Computed values

| Formula | Symmetry | System | Theory | Remark | Electron effective mass [m_e] |
|---|---|---|---|---|---|
| HoCoO3 | Pnma | - | r²SCAN+U | - | 1.40 |
| C8H6N2O2S4 | P-1 | at 1.5 GPa | rVV10 | - | 0.75 |
| PbCdO3 | R-3, no. 148 | - | r2SCAN | - | 0.13 |
| AcCdCr2O8 | I-4m2, no. 119 | - | r²SCAN+U | - | 2.30 |
| Sc2In2AlN5 | C2/m, no. 12 | - | r2SCAN | - | 0.55 |
| TaTl3Po4 | I-43m | - | r²SCAN+rVV10 | - | 0.71 |
| YAlN2 | C2/m, no. 12 | - | r2SCAN | - | 0.37 |
| Tl3NiMn2Cl9 | P-3m1, no. 164 | - | r²SCAN+U | - | 2.00 |
| C22H40N4 | P-1 | - | r²SCAN+rVV10 | - | 11.00 |
| NiTa2Cl12 | P-1, no. 2 | -1.2% uniaxial strain along [100] | HSE06 | doubtful | 2.57 |
| Ag3Bi3SnS8 | R-3m, no. 166 | - | r2SCAN | - | 0.64 |
| Ba2Ga3Te6O16F5 | P4/mbm | - | r2SCAN | - | 0.61 |
| Tl2MnHf2Se6 | C2/m, no. 12 | - | r²SCAN+rVV10 | - | 0.83 |
| PbCd2Ni2O6 | C2/m, no. 12 | - | r²SCAN+U | - | 0.26 |
| Li7Co3Mn2O12 | C2/m, no. 12 | - | r²SCAN+U | - | 6.60 |
| C7H8N4Se | P2_1, no. 4 | - | LDA | doubtful | 5.89 |
| KBaAu3H6 | R3, no. 146 | - | r2SCAN | - | 0.65 |
| C12H28O4P2PtS4 | P-1 | - | r²SCAN+rVV10 | - | 7.40 |
| K5AgO2Se | P4/mmm | +1% uniaxial strain along [001] | r2SCAN | doubtful | 0.64 |
| HgAtF | P-1, no. 2 | - | r²SCAN+rVV10 | - | 0.20 |
| Sr4PdO6 | R-3c, no. 167 | - | r2SCAN | - | 3.30 |
| Y3ScBi4O12 | Pm, no. 6 | - | mTASK | - | 0.98 |
| Al2SnS | I-42d, no. 122 | - | LAK | doubtful | 0.39 |
| Cs2PbCd2Se4 | C2/m, no. 12 | - | r²SCAN+rVV10 | - | 0.48 |
| Cs2HgBrCl3 | Immm, no. 71 | - | r²SCAN+rVV10 | - | 0.61 |
| Na2HgSiSeTe3 | Cm, no. 8 | - | r2SCAN | - | 0.16 |
| Li4CuBr5 | R3m | +1% uniaxial strain along [11-20] | PBEsol | - | 0.33 |
| K3Tb3PaS8 | R-3m, no. 166 | - | r²SCAN+rVV10 | - | 0.85 |
| acetic acid (C2H4O2) | Pna2_1, no. 33 | - | r²SCAN+rVV10 | - | 9.90 |
| Gd5Tc2O12 | C2/m, no. 12 | - | r2SCAN | - | 36.00 |
| ZnCoCr4O8 | F-43m, no. 216 | - | r²SCAN+U | - | 1.90 |
| Li3Tb2ErSe6 | C2/m | - | r2SCAN | - | 0.44 |